Computed values

Crystal; Space group; System; Method; Result
InTa2Se4; Imm2; -; r²SCAN+rVV10; "shear modulus 27.1 GPa; Young modulus 68.7 GPa; Poisson ratio 0.27; mass per unit volume 7.72 g/cm3; modulus of hydrostatic compression 45.5 GPa; elastic anisotropy index Aᵁ 3.1"
VO; Pmmn; (010) surface, on: cation; r²SCAN+U; "adsorption energy for CO bound to a cationic metal or metalloid centre -1.25 eV; adsorption energy for H2O bound to a cationic metal or metalloid centre -0.68 eV; ΔΔE_ads(CO − H2O) at a metal/metalloid ion site -0.58 eV"
C14 SrMg2; -; -; DFT-r2SCAN; "bare plasma frequency ωpl 3.55 eV; Fermi velocity vF (rms) 4.95 ×10⁵ m/s; product of electrical resistivity ρ and carrier mean free path λ 20.9 ×10⁻¹⁶ Ω m²; lowest Drude plasma frequency 3.45 eV; Drude plasma energy (maximum over directions) 3.59 eV; ρλ product along the best axis 20.5 ×10⁻¹⁶ Ω m²"
C13H13CuN3O3; P21; -; r²SCAN+rVV10; "elastic constant C11 20.7 GPa; elastic constant C12 7.4 GPa; elastic constant C13 12.5 GPa; elastic constant C22 20.2 GPa; elastic constant C23 6.3 GPa; elastic constant C33 32.8 GPa"